hexagonal NiSe (P63/mmc); PBE; conventional cell volume (4 atoms): 61.95 Å³
AlBiO3 (R3m); PET-OMat-S (machine-learned potential); unit cell volume (hexagonal axes, 15 atoms): 172.5 Å³
Au4Fr4SeS3 (Imm2); r2SCAN; unit cell volume (24 atoms): 877.3 Å³
AgBa2Sb (Fm-3m); PBEsol; unit cell volume: 553.2 Å³; number of formula units Z: 4
Ga2Al2BaO7 (P63/m); HSE06; unit cell volume (24 atoms): 292.9 Å³; volume per atom: 12.20 Å³
BiIn2Ag2 (Cm); AM05; conventional cell volume (Z = 2): 227.0 Å³
PdNi2RhO6 (R3); PBEsol (remark: doubtful: the cell isn't fully relaxed); unit cell volume (hexagonal axes, 30 atoms): 294.7 Å³
elemental gallium (Ga) (Pa-3); PBEsol; cell volume V (8 atoms): 144.8 Å³
Ni2Ge (P21/m); PBEsol; cell volume: 70.56 Å³; number of atoms in the cell: 6
LaScSi2O7 (C2); MACE-MPA-0 (machine-learned potential); conventional cell volume (Z = 2): 287.4 Å³
NpCsGeI6 (C2); r2SCAN+rVV10; cell volume: 873.9 Å³; number of atoms in the cell: 18; volume per atom: 48.55 Å³
SnZn (P-6m2); HSE06; conventional cell volume (Z = 1): 44.87 Å³
Rb3NiF6 (I4/m); r2SCAN+U; conventional cell volume (Z = 2): 351.4 Å³
AlPd3 (Pm-3m); PBEsol; unit cell volume: 57.06 Å³; number of atoms in the cell: 4
CuLaTeSe (P21/m); r2SCAN; unit cell volume: 218.3 Å³; number of atoms in the cell: 8
Ge3Si (P-4m2); r2SCAN; cell volume: 88.20 Å³; number of formula units Z: 1
W8SiC3 (R-3m); r2SCAN; cell volume V (hexagonal axes): 481.4 Å³; number of formula units Z: 3
Al2Tl2Se3Te (Pm); rev-vdW-DF2; cell volume V (8 atoms): 234.9 Å³; volume per atom: 29.36 Å³
Heusler Ru2HfSn (Fm-3m); r2SCANh; unit cell volume: 260.5 Å³; number of atoms in the cell: 16
Ga2CoMn (I4/mmm); r2SCAN; unit cell volume: 104.6 Å³; number of atoms in the cell: 8
In2Sc2YN5 (I4/mmm); r2SCAN; unit-cell volume (20 atoms): 252.3 Å³
lithium hydroselenide (LiHSe) (Cc); PBEsol; unit-cell volume: 210.0 Å³; number of atoms in the cell: 12
n = 2 Ruddlesden–Popper Ti2Sr3O7; r2SCAN+D4; unit-cell volume (24 atoms): 307.9 Å³
SnWV4 (Cmmm); PET-MAD-S 1.6 (machine-learned potential); unit cell volume (12 atoms): 180.1 Å³